* RuBaSbO6 in P312: r2SCAN (remark: other calculations of this phase find no net moment) net moment 3.00 μB/formula unit
* CaCoNiP2 in I-4m2: PBE (remark: other calculations of this phase find no net moment) net moment 0.75 μB/formula unit
* CdZnAs4 in Pc: r2SCAN+rVV10 net moment 0.00 μB/formula unit
* InAgGeSe4 in I-4: HSE06 net moment 0.00 μB/formula unit
* ZnNi2Co in P4/mmm: WC (remark: other calculations of this phase find no net moment) net moment 2.51 μB/formula unit
* CuAu-ordered InCuS2 in P-4m2: r2SCAN net moment 0.00 μB/formula unit
* Ni4PdPt3 in Pmm2: PBEsol (remark: another spin order may be lower) net moment 3.93 μB/formula unit
* Ba5Ag4Ge4 in Immm: PBE net moment 0.00 μB/formula unit
* Sr4Ga4Al3Ge16 in P-43n: r2SCAN net moment 0.00 μB/formula unit
* SnHgAg2Se4 in I-4: r2SCAN+rVV10 net moment 0.00 μB/formula unit
* Fe5Co in P-1: LDA net moment 14.52 μB/formula unit
* InTi3 in Fm-3m: PBEsol+SOC net moment 1.58 μB/formula unit
* L21-AlTiNi2: rev-vdW-DF2 net moment 0.00 μB/formula unit
* As2TeS2 in P4/mbm: r2SCAN+rVV10 net moment 0.00 μB/formula unit
* Au5Pt17Sr3 in R-3m: r2SCAN net moment 0.00 μB/formula unit
* VHgSbI6 in P312: r2SCAN+U+rVV10 net moment 2.58 μB/formula unit
* NiDySi2 in Cmcm: HSE06 (remark: not the ground state) net moment 5.10 μB/formula unit
* yavapaiite-type SrGeP2O8 in C2/m: HSE06 net moment 0.00 μB/formula unit
* Li2MnCl4 in Cmmm: r2SCAN+rVV10 (remark: other calculations of this phase find no net moment) net moment 5.00 μB/formula unit
* Nb4Si in P42/mmc: r2SCAN net moment 0.00 μB/formula unit
* TmCsS2 in P6_3/mmc: r2SCAN+rVV10 (remark: 4f moments left out) net moment 0.00 μB/formula unit
* HgAsO3 in P-31m: r2SCAN net moment 0.00 μB/formula unit
* Co4FeNi5 in P4/mmm: rev-vdW-DF2+SOC (remark: another spin order may be lower) net moment 12.52 μB/formula unit
* Ir3LiO8 in P2_1/c: r2SCAN net moment 0.00 μB/formula unit